Computed values

DFT-r2SCAN gives Li2C2O4 (P21/c) a rms displacement at 298 K (O, a) of 0.148 Å, a rms displacement at 298 K (O, b) of 0.116 Å and a rms displacement at 298 K (O, c) of 0.113 Å.
r²SCAN+rVV10 gives CsSnS3 (P-1, No. 2) a rms displacement at 298 K (S, a) of 0.129 Å, a rms displacement at 298 K (S, b) of 0.195 Å and a rms displacement at 298 K (S, c) of 0.152 Å.
DFT-r2SCAN predicts that PbTa4O11 (R32, No. 155) has a rms displacement at 298 K (Pb, c) of 0.101 Å, a rms displacement at 298 K (Pb, perpendicular to c) of 0.105 Å, a rms displacement at 298 K (Ta, c) of 0.058 Å, a rms displacement at 298 K (Ta, perpendicular to c) of 0.071 Å, a rms displacement at 298 K (O, c) of 0.079 Å and a rms displacement at 298 K (O, perpendicular to c) of 0.087 Å.
r²SCAN+rVV10 predicts that beta-TeO2 (Pbca, No. 61) has a rms displacement at 298 K (Te, a) of 0.091 Å, a rms displacement at 298 K (Te, b) of 0.099 Å, a rms displacement at 298 K (Te, c) of 0.103 Å, a rms displacement at 298 K (O, a) of 0.106 Å, a rms displacement at 298 K (O, b) of 0.111 Å and a rms displacement at 298 K (O, c) of 0.134 Å.